Simulation summary

Task: estimate the HSE06 result for interstitial C in 4H-SiC [P63mc] (remark: shallow levels aren't counted).
Answer: highest stable charge state q<sub>max</sub> 2 e and lower limit of the stable charge-state range -2 e

Task: estimate the HSE06 result for Be incorporated on the Ga sublattice neighboring F incorporated on the O sublattice in monoclinic gallium(III) oxide (remark: shallow levels aren't counted).
Answer: highest stable charge state q<sub>max</sub> 1 e and lower limit of the stable charge-state range 0 e